Computed values

TaMnCoRu (F4̄3m) by DFT-r2SCAN => optical absorption per unit volume of a small spherical particle in water between 400 and 700 nm 7.1 μm²/μm³, optical absorption per unit volume of a small spherical particle in water between 700 and 1350 nm 3.8 μm²/μm³
Ti₂MoSi₆ (C222) by DFT-r2SCAN => optical absorption per unit volume of a small spherical particle in water between 400 and 700 nm 8.2 μm²/μm³, optical absorption per unit volume of a small spherical particle in water between 700 and 1350 nm 5.2 μm²/μm³
Sr₂MgPt₄As₃ (P4̄m2) by DFT-r2SCAN => optical absorption per unit volume of a small spherical particle in water between 400 and 700 nm 21 μm²/μm³, optical absorption per unit volume of a small spherical particle in water between 700 and 1350 nm 8.7 μm²/μm³
TiNb₃ (P4/mmm) by DFT-r2SCAN => optical absorption per unit volume of a small spherical particle in water between 400 and 700 nm 15 μm²/μm³, optical absorption per unit volume of a small spherical particle in water between 700 and 1350 nm 3.5 μm²/μm³
YbAl₂Si₂O₈ (P3̄c1) by DFT-r2SCAN => optical absorption per unit volume of a small spherical particle in water between 400 and 700 nm 2.2 μm²/μm³, optical absorption per unit volume of a small spherical particle in water between 700 and 1350 nm 0.15 μm²/μm³
Ca₂Cu₄In₃ (Cmce) by DFT-r2SCAN => optical absorption per unit volume of a small spherical particle in water between 400 and 700 nm 25 μm²/μm³, optical absorption per unit volume of a small spherical particle in water between 700 and 1350 nm 3.9 μm²/μm³
Ca₃Pd₆Bi₅ (Immm) by DFT-r2SCAN => optical absorption per unit volume of a small spherical particle in water between 400 and 700 nm 20 μm²/μm³, optical absorption per unit volume of a small spherical particle in water between 700 and 1350 nm 6.0 μm²/μm³
CrMnFeGa (F4̄3m) by DFT-r2SCAN => optical absorption per unit volume of a small spherical particle in water between 400 and 700 nm 8.8 μm²/μm³, optical absorption per unit volume of a small spherical particle in water between 700 and 1350 nm 6.4 μm²/μm³
V₃SiC₂ (P6₃/mmc) by DFT-r2SCAN => optical absorption per unit volume of a small spherical particle in water between 400 and 700 nm 13 μm²/μm³, optical absorption per unit volume of a small spherical particle in water between 700 and 1350 nm 6.8 μm²/μm³
Ni₂CoS₆ (C2/m) by r2SCAN+rVV10 => optical absorption per unit volume of a small spherical particle in water between 400 and 700 nm 16 μm²/μm³, optical absorption per unit volume of a small spherical particle in water between 700 and 1350 nm 4.9 μm²/μm³
NbWMo (C2/m) by DFT-r2SCAN => optical absorption per unit volume of a small spherical particle in water between 400 and 700 nm 11 μm²/μm³, optical absorption per unit volume of a small spherical particle in water between 700 and 1350 nm 3.9 μm²/μm³
Mg₄Au₅Sn (P4/mmm) by DFT-r2SCAN => optical absorption per unit volume of a small spherical particle in water between 400 and 700 nm 9.2 μm²/μm³, optical absorption per unit volume of a small spherical particle in water between 700 and 1350 nm 1.9 μm²/μm³